First-principles data

r2SCAN predicts that orthorhombic RuPt5 [Cmmm] (using the RuIr5 cell parameters) (remark: without LO-TO splitting) has a highest zone-center phonon frequency of 229 cm-1.
r2SCAN predicts that rhombohedral ScNaS2 [R-3m] (using the ScCuS2 cell parameters) (remark: without LO-TO splitting) has a highest zone-center phonon frequency of 565 cm-1.
HSE06 predicts that tetragonal MgSc2ZrO [P4/mmm] (remark: without LO-TO splitting) has a highest zone-center phonon frequency of 454 cm-1.
PBEsol gives tetragonal KBaAgVSe4 [I-4] (remark: without LO-TO splitting) a highest zone-center phonon frequency of 324 cm-1.
PBEsol predicts that tetragonal W3Cu2 [I4/mmm] (remark: without LO-TO splitting) has a highest zone-center phonon frequency of 215 cm-1.
PBEsol gives monoclinic Ag2Ga2GeO6 [C2/m] (at 6 GPa) (remark: without LO-TO splitting) a highest zone-center phonon frequency of 671 cm-1.
r2SCAN+rVV10 predicts that hexagonal KPb2(CO3)2F [P63/mmc] (remark: without LO-TO splitting) has a highest zone-center phonon frequency of 1442 cm-1.
r2SCAN gives rhombohedral La2CoNiS6 [R-3] (remark: without LO-TO splitting) a highest zone-center phonon frequency of 344 cm-1.